When orthorhombic TiNiRhPd (Pmmm) is calculated with r²SCAN, the bulk modulus is 216 GPa. When trigonal BaFeTeO6 (P312) is calculated with r2SCAN+U, the volume is 14.9 Å³/atom. We ran r²SCAN on cubic Li2PtGa (F-43m) and found that its energy of formation is -0.69 eV/atom. When monoclinic Pt2IrTeSe5 (Cm) is calculated with r²SCAN, the calculated band gap is 0.00 eV.